DFT results

With r²SCAN+U, we obtain for the (110) surface of Rb8Fe2O7 (P21/c) (ending in Rb over Rb, from the bulk band edges) a surface ionisation energy of 2.2 eV.
With DFT-r2SCAN, we obtain for SrSiO3 (strontium metasilicate) (P2_12_12_1, no. 19) a vibrational frequency with the highest IR intensity of 992 1/cm, a maximum IR mode intensity of 524 km/mol, a total infrared absorption intensity of 3011 km/mol and a highest polar LO phonon frequency of 1100 1/cm.
With optB88-vdW, we obtain for PdNiHf8 (P4/mmm, no. 123) a N(E) within ~0.2 eV of EF of 1.042 states/eV per atom.
Calculations on BiAsO3 (P21/c) (at 300 K) with r²SCAN+rVV10 yield a median mean free path of heat-carrying phonons of 13 nm, a median speed of heat-carrying phonons of 1.7 km s⁻¹ and a κ-weighted median phonon relaxation time of 7.7 ps.
With r²SCAN+rVV10, we obtain for a ZnLaSbS(10-14) slab (R-3m, no. 166) (top layer ZnS, then LaSb) a direction-averaged surface stress (tensile positive) of 1.0 N/m.
Calculations on ReVO4 (Cmmm, no. 65) with DFT-r2SCAN yield a volume of 10 Å³ per atom.
With DFT-r2SCAN, we obtain for Sn4Ti7 (R-3m, no. 166) a density of states at the Fermi level with spin-orbit coupling of 0.54 per eV per atom.
With DFT-r2SCAN, we obtain for Ga3Ru4Fe (I4/mmm, no. 139) a Vzz at the Fe nucleus of 0.55 ×10²¹ V/m², a quadrupole asymmetry parameter for iron of 0.50, a Vzz at the Ru nucleus of 2.42 ×10²¹ V/m², a quadrupole asymmetry parameter for ruthenium of 0.09, an absolute value of eQV_zz/h at the ruthenium nucleus of 26.9 MHz and a highest pure quadrupole resonance frequency of ruthenium of 8.06 MHz.
Calculations on LaTlCs2O4 (I-4, no. 82) with r²SCAN+rVV10 yield a volume of 23 Å³ per atom.
Calculations on Ga2BaTe4 (Cccm, no. 66) with DFT-PBEsol (remark: without LO-TO splitting) yield a top zone-centre optical mode of 231 1/cm.
Calculations on conduction electrons in α'-strontium orthosilicate with r²SCAN + SOC yield a Seebeck coefficient (1e+18 cm⁻³ doping, 900 K) of -534 μV/K, a Seebeck coefficient (1e+19 cm⁻³ doping, 900 K) of -338 μV/K and a Seebeck coefficient (1e+20 cm⁻³ doping, 900 K) of -156 μV/K.
Calculations on a Nb8SrO14(100) slab (Pbam, no. 55) (top layer 3 O (out of 4 O), then O (out of 4 O), 4 Nb, SrO6, 4 Nb, 4 O and 4 O) with DFT-r2SCAN yield a surface energy of 1.4 J/m².
Calculations on Sn3Se2Te4 (P-6m2, no. 187) with DFT-PBEsol yield a N(E) within ~0.2 eV of EF of 0.455 states/eV per atom.
Calculations on GaV2C (P6_3/mmc, no. 194) (biaxially strained by +1.2% in the (10-10) plane) with DFT-PBEsol yield a volume of 12 Å³ per atom.
Calculations on La8AsP3Te4 (R-3m) with r²SCAN+rVV10 yield a mean Bader charge on lanthanum atoms of 1.60 e, a mean Bader charge on arsenic atoms of -1.80 e, a mean Bader charge on phosphorus atoms of -1.88 e and a mean Bader charge on tellurium atoms of -1.34 e.
With DFT-r2SCAN, we obtain for BaCu2O4 (I41/a) a root-mean-square displacement of barium along the c axis at 298 K of 0.089 Å, a 298 K rms displacement ⟨u_⊥c²⟩^(1/2) of barium atoms of 0.092 Å, a root-mean-square displacement of copper along the c axis at 298 K of 0.064 Å, a 298 K rms displacement ⟨u_⊥c²⟩^(1/2) of copper atoms of 0.081 Å, a root-mean-square displacement of oxygen along the c axis at 298 K of 0.082 Å and a 298 K rms displacement ⟨u_⊥c²⟩^(1/2) of oxygen atoms of 0.103 Å.
With PBEsol, with HSE06's band energies, we obtain for SnP2Se6 (R3, no. 146) a τm (holes) of 13 fs, a full-matrix-element hole mobility along the axis where it is largest of 34 cm²/Vs, a thermopower magnitude at a hole density of 10¹⁸ cm⁻³ from the same model of 580 μV/K, a density of states effective mass m*d of holes from HSE06 bands of 3.02 mₑ, a μ(m*_DOS/m0)^(3/2) for holes of 120 cm²/Vs and a μp in the basal plane of a uniaxial (tetragonal, trigonal or hexagonal) crystal of 34 cm²/Vs.
Calculations on ZrCd2BiO6 (R3, no. 146) with DFT-r2SCAN yield a calculated energy gap including spin-orbit interaction of 0.00 eV.
Calculations on CuBeCr4S8 (F-43m) with DFT-r2SCAN yield a DOS at the Fermi level of 0.45 per eV per atom.
With r²SCAN+rVV10, we obtain for CmPSe4 (P-1, no. 2) a volume of 28 Å³ per atom.
With DFT-r2SCAN, we obtain for AuY3N (Cmcm, no. 63) a density of states at the Fermi level with spin-orbit coupling of 0.52 per eV per atom.
Calculations on Ta6S (C2/c, no. 15) (at a temperature of 600 K) with DFT-r2SCAN (remark: metallic, and in good metals electrons carry most of the heat; the lattice part leaves out scattering by electrons, so may be too high) yield a lattice thermal conductivity along the a axis of 3.4 W/(m·K), a lattice thermal conductivity along [010] of 3.9 W/(m·K) and a κL along c of 2.9 W/(m·K).
Calculations on AlPt2SrGe (P4/nmm, no. 129) with DFT-r2SCAN yield a density of states at the Fermi level with spin-orbit coupling of 0.56 per eV per atom.
With DFT-r2SCAN, we obtain for a Cd atom occupying an Ir lattice site (Cd_Ir) in pyrite-type iridium oxide (1 out of 16) an a-axis lattice constant of 4.906 Å, a mean dopant-site bond length (CN = 6) of 2.174 Å and a ΔV_atom/V_atom of 1.520 %.
Calculations on tetragonal yttrium oxyfluoride with DFT-r2SCAN yield a bulk elastic modulus of 136 GPa.
With DFT-HSE06, we obtain for Al3CoPt2Ti3 (P-62m, no. 189) a N(E) within ~0.2 eV of EF of 0.222 states/eV per atom.
Calculations on holes in InGaN2 (I-42d) with r²SCAN + SOC (remark: The undoped crystal's own electrons and holes change the coefficient by 10 μV/K or more up to 10¹⁹ per cm³ at 900 K, and the second set's often at heavier doping and lower temperature too. Those values hang on the gap, and on giving electrons and holes the same relaxation time. r2SCAN usually makes a gap too narrow. HSE06 gives these bands a gap of 1.50 eV) yield a Seebeck coefficient (1e+18 cm⁻³ doping, 300 K) of 607 μV/K, a Seebeck coefficient (1e+19 cm⁻³ doping, 300 K) of 411 μV/K, a Seebeck coefficient (1e+20 cm⁻³ doping, 300 K) of 229 μV/K and a Seebeck coefficient (1e+21 cm⁻³ doping, 300 K) of 83 μV/K.
With DFT-PBEsol, we obtain for SrCsCO3F (P-6m2, no. 187) (biaxially strained by -3% in the (11-20) plane) an electron band mass of 0.51 mₑ.
With DFT-r2SCAN, we obtain for Cd2Ca (Imma, no. 74) an unscreened Drude plasma energy of 4.83 eV, a minimum Drude plasma frequency over polarization directions of 4.77 eV, a lowest plasmon frequency of 8.43 eV, a −ε′/ε″ (633 nm) of 0.95, a solar-weighted absorptance of an optically thick sample of 31 % and a VLT (10 nm film) of 32 %.
Calculations on Cu2IrNiSc4 (R-3m, no. 166) with DFT-r2SCAN yield a C_abs/V of a small sphere in water (400–700 nm) of 22 μm²/μm³ and a C_abs/V of a small sphere in water (700–1350 nm) of 9.6 μm²/μm³.
With DFT-r2SCAN, we obtain for YLu15O24 (C2, no. 5) an upper limit of the energy barrier to polarisation reversal of 172 meV per atom, a polar well depth ΔE per atom (upper bound) of 131 meV per atom, an upper limit of the intrinsic coercive field of 114 MV/cm and a nonpolar reference energy per atom above the polar state of 131 meV per atom.
Calculations on NpNiYO6 (P-31c, no. 163) with r²SCAN+U yield an E above hull of 67 meV per atom and a ρ of 6.76 g/cm^3.